DFT results

SrAs in P-62m, n-type carriers by HSE06 + SOC -> (PF/τ)_max (300 K, abs(S) ≥ 100 μV/K) 6.1 ×10¹⁰ W/(m K² s), (PF/τ)_max (600 K, abs(S) ≥ 100 μV/K) 26 ×10¹⁰ W/(m K² s), (PF/τ)_max (900 K, abs(S) ≥ 100 μV/K) 62 ×10¹⁰ W/(m K² s)
TlCuTcF6 in P312 by r²SCAN -> magnitude of ms(Tc) with SOC 1.68 μ_B, net μ_spin (SOC) 2.99 μB per formula unit
alpha-GaGeTe, temperature: 600 K by r2SCAN+rVV10 -> median free path ℓ of the phonons that carry heat 49 nm, median vg of heat-carrying phonons 1.9 km/s, median relaxation time τ of the heat carriers 25 ps
LaIrCd in Cmcm by r²SCAN -> smallest iridium–iridium separation d_min 2.71 angstrom, NN Ir–Cd separation 2.80 angstrom, NN La–Ir separation 2.96 angstrom